First-principles data

Crystal  Symmetry  Functional  Position of the strongest Raman peak between 1500 and 3000 cm⁻¹ [cm^-1]  Absolute Raman efficiency of the dominant line in the 1500–3000 cm⁻¹ window [10⁻⁹ per cm and steradian]  Total Raman efficiency S_tot in the 1500–3000 cm⁻¹ window without LO lines [10⁻⁹ per cm and steradian]  Fraction of the full spectrum's integrated Raman intensity due to the strongest line from 1500 to 3000 cm⁻¹ [%]
AlCsH4  I4_1/amd, #141  r2SCAN meta-GGA  1821  368.5  516.7  57